Computed values

PbGe (P3m1, no. 156) by vdW-DF3-opt1 -> theoretical band gap 0.00 eV
YScN2 (Pmmn, no. 59), under biaxial strain of +1.5% in the (001) plane, other dimensions fixed by r²SCAN -> theoretical band gap 0.46 eV
WRh3 (Pmmn) by r²SCAN -> theoretical band gap 0.00 eV
MgRh4Zn2Sn (P4/mmm, no. 123) by r²SCAN -> theoretical band gap 0.00 eV
plutonium(III) oxysulfide (P-3m1, no. 164), uniaxial [0001] strain of +0.8% by HSE12s -> theoretical band gap 1.41 eV
KYIn2Cl6 (R3, no. 146), ordering with R3 symmetry, 100% of pairs unlike by DD-PBE0 -> theoretical band gap 5.58 eV
MgHgS2 (Pmc21) by r²SCAN -> theoretical band gap 1.63 eV
SrLa3MgAlO8 (Amm2, no. 38) by HSE06 -> theoretical band gap 4.17 eV
Cu2ZnSnS4 (I-42m) by HSE06 -> theoretical band gap 1.19 eV
Ta2Ru (I4/mmm, no. 139) by HSEsol -> theoretical band gap 0.00 eV
RbC2N2Br (C2/m, no. 12), biaxial ε∥ = -2.25%, (001) plane by GW (G0W0@HSE06) -> theoretical band gap 8.63 eV
ordered Mg0.75Cd0.25B4 (Pm, no. 6) by HSE06 -> theoretical band gap 0.46 eV